GeRu2V (space group No. 225) by HSE06+D3 (remark: in its own antiferromagnetic order) => total spin moment per formula unit 0.00 μB
Ba2YSb3Te8 (space group P21/m) by r2SCAN+rVV10 => total spin moment per formula unit 0.00 μB
monoclinic Co2NiSe4 by r²SCAN => total spin moment per formula unit 0.00 μB
CaCdCo5Zn5 (space group No. 156) by WC (remark: another spin order may be lower) => total spin moment per formula unit 6.20 μB
BiLaS3 (space group No. 11) by r2SCAN+rVV10 => total spin moment per formula unit 0.00 μB
Rb2MgSnTe4 (space group I-42m) by r2SCAN+rVV10 => total spin moment per formula unit 0.00 μB
spinel Cu2GeO4 (space group No. 141) by r2SCAN+U => total spin moment per formula unit 0.00 μB
Ca3Mn3N5 (space group P-1) by r²SCAN => total spin moment per formula unit 0.00 μB
Hf5Sn4 (space group P63/mcm) by r²SCAN => total spin moment per formula unit 0.00 μB
Au3VTe4 (space group P-43m) by r2SCAN+rVV10 => total spin moment per formula unit 0.00 μB
BaPd2Sn2 (space group No. 129) by r²SCAN => total spin moment per formula unit 0.00 μB
AgInMnS3 (space group No. 1) by r²SCAN => total spin moment per formula unit 0.00 μB